Simulation summary

O9 Si2 V2 in No. 164 / DFT-PBE / unit cell volume (Z = 1): 232.2 Å³ / volume per atom: 17.86 Å³
Ga1 N1 / PET-OMAD-S (machine-learned potential) / cell volume (4 atoms): 45.52 Å³
In1 Nd1 Ni4 in No. 216 / MACE-MPA-0 (machine-learned potential) / unit cell volume: 366.9 Å³ / number of formula units Z: 4
Pa1 Rb1 Se2 in No. 166 / r2SCAN+rVV10 / volume of the unit cell (hexagonal axes): 365.5 Å³ / number of atoms in the cell: 12
Cu4 Li1 Na3 S4 in No. 12 / DFT-PBEsol / unit cell volume (24 atoms): 403.9 Å³ / volume per atom: 16.83 Å³
Pb4 S3 Te1 in No. 8 / DFT-PBE / unit-cell volume: 579.5 Å³ / number of formula units Z: 2
Ca2 Cd1 Sb2 in No. 36 / SevenNet-l3i5 (machine-learned potential) / unit cell volume (20 atoms): 601.6 Å³ / volume per atom: 30.08 Å³
C6 Ca1 Fe1 N6 Rb2 in No. 225 / DFT-r2SCAN / volume of the unit cell (Z = 4): 1281 Å³ / volume per atom: 20.02 Å³
Ga1 Mg1 Ni1 Ru1 in No. 47 / BEEF-vdW / unit-cell volume (Z = 1): 55.66 Å³
Al1 Fe3 O6 in No. 206 / r2SCAN+U / unit cell volume: 802.4 Å³ / number of formula units Z: 8
La1 Na1 O6 Ti2 in No. 121 / DFT-PBEsol / conventional cell volume (Z = 2): 229.1 Å³
Al1 Nb1 O4 in No. 109 / AM05 / volume of the conventional unit cell: 248.7 Å³ / number of formula units Z: 4 / volume per atom: 10.36 Å³
Co1 F3 K1 in No. 140 / DFT-r2SCAN / conventional cell volume (20 atoms): 265.2 Å³
ordered Ge0.5Si0.5O2 in No. 5 / DFT-HSE06 / unit-cell volume (24 atoms): 439.0 Å³
Pb5 Se5 Te1 in No. 12 / DFT-r2SCAN / cell volume V: 689.2 Å³ / number of atoms in the cell: 22
Ge7 Si5 in No. 5 / DFT (LDA) / unit-cell volume (Z = 2): 450.4 Å³
Pd2 Ru1 Sc4 Zn1 in No. 166 / r2SCAN+rVV10 / cell volume (hexagonal axes, Z = 3): 417.7 Å³
BeCd3Te4 in I-42m / DFT-PBEsol / cell volume V: 489.4 Å³ / number of formula units Z: 2 / volume per atom: 30.59 Å³
La3Mg3Ni2Au in Pnma / DFT-r2SCAN / conventional cell volume: 828.0 Å³ / number of formula units Z: 4
Sc1 Zn1 Zr2 in No. 119 / DFT-HSE06 / unit cell volume (8 atoms): 166.8 Å³
As3 S6 Sc7 in No. 162 / DFT-r2SCAN / cell volume: 338.2 Å³ / number of formula units Z: 1
In2AlAs3 in I-4m2 / r2SCAN+rVV10 / conventional cell volume (12 atoms): 314.0 Å³ / volume per atom: 26.17 Å³
N1 Sc1 Sn1 Ti1 in No. 164 / DFT-r2SCAN / unit-cell volume (Z = 2): 125.2 Å³
Al1 As2 B3 N2 in No. 25 / rev-vdW-DF2 / unit cell volume (Z = 1): 114.8 Å³
C1 O2 in No. 167 / r2SCAN+D3(BJ) (remark: doubtful) / unit cell volume (hexagonal axes): 1002 Å³ / number of formula units Z: 24
Ba2TbRuO6 in Fm-3m / DFT-r2SCAN / cell volume V: 587.6 Å³ / number of formula units Z: 4 / volume per atom: 14.69 Å³
Ga1 P1 / DFT (LDA) / volume of the conventional unit cell (Z = 4): 156.6 Å³
H2 La1 Lu1 O2 S2 in No. 6 / DFT-HSE06 / cell volume: 132.7 Å³ / number of formula units Z: 1
Ca2 N2 Ni1 in No. 12 / DFT-r2SCAN / volume of the unit cell (20 atoms): 300.7 Å³ / volume per atom: 15.04 Å³
O4 Sc1 Ta1 in No. 15 / DFT-PBE / volume of the unit cell (24 atoms): 271.5 Å³ / volume per atom: 11.31 Å³
Cd1 O2 Zn1 in No. 156 / DFT-PBEsol / volume of the unit cell: 111.6 Å³ / number of formula units Z: 2 / volume per atom: 13.95 Å³
Mn2FeWO6 in P1 / r2SCAN+U / unit cell volume (Z = 1): 113.9 Å³ / volume per atom: 11.39 Å³